r²SCAN predicts that Hg6S5Se (space group R3m) has a min. optical phonon freq. at Γ (imag. as negative) of 15.37 1/cm.